Calculated properties

Q: What does r2SCAN meta-GGA give for CrY6O12 in R-3?
A: The electron mass (in the ab plane) is 14 m_e and the electron mass (along c) is 4.2 m_e.

Task: estimate the HSE06 hybrid DFT result for AgCO2N3 in Pbcm.
Answer: calculated least direct gap 4.00 eV and calculated band gap with spin-orbit coupling 3.97 eV